Crystal; Symmetry; Functional; Remark; Result
Rb3La3S3Te2Se; Cm; HSE06; -; "unit cell volume (Z = 2) 830.2 Å³; volume per atom 34.59 Å³"
Al1 N2 P1; P3m1, trigonal; PBE+D3(BJ); -; "unit cell volume 177.0 Å³; number of atoms in the cell 16"
S4 Sb3; P21/m, monoclinic; r2SCAN+rVV10; -; "unit cell volume 720.7 Å³; number of atoms in the cell 28"
Pd5 Ta1; C2/m, monoclinic; r²SCAN; -; "unit cell volume 181.4 Å³; number of formula units Z 2; volume per atom 15.12 Å³"
hafnium vanadate; Pa-3, cubic; PET-OMAD-S+D3(BJ) (machine-learned potential); -; "unit cell volume (40 atoms) 685.8 Å³; volume per atom 17.14 Å³"
AlWO4; C2/m; r2SCAN+U; -; "unit cell volume 237.8 Å³; number of formula units Z 4"
Bi3 Na3 Sr2 Yb1; Amm2, orthorhombic; r2SCAN+rVV10; -; "unit cell volume 570.6 Å³; number of formula units Z 2"
Br6 Cs2 Li1 Sc1; P-3m1, trigonal; r2SCAN+rVV10; -; "unit cell volume 316.9 Å³; number of formula units Z 1"
Mg1 O4 Zn3; Pm, monoclinic; BLYP; -; unit cell volume (8 atoms) 101.6 Å³
Ca1 Hg2 Sb2; I4/mmm, tetragonal; PET-MAD-S 1.6 (machine-learned potential); doubtful: it relaxed to a cell whose proportions differ from the given one's by over 8%; "unit cell volume 303.4 Å³; number of atoms in the cell 10"
In1 Sc1 Te3; C2/m, monoclinic; r2SCANh; -; "unit cell volume 671.2 Å³; number of formula units Z 4"
Ac1 La2 O12 Ta3; Cmc21, orthorhombic; r²SCAN; -; unit cell volume (72 atoms) 999.4 Å³
S1 Se1 Sn3 Te4; P1, triclinic; rVV10; -; "unit cell volume 272.0 Å³; number of formula units Z 1"
calcium monoselenide; Fm-3m, cubic; MS2; -; "unit cell volume (Z = 4) 209.4 Å³; volume per atom 26.18 Å³"
Ba2 O6 Re1 Ti1; R-3m, rhombohedral; r2SCAN+U; -; unit cell volume (hexagonal axes, 60 atoms) 778.2 Å³
α-calcium difluoride; -; PET-OMat-S (machine-learned potential); -; "unit cell volume (Z = 4) 167.9 Å³; volume per atom 13.99 Å³"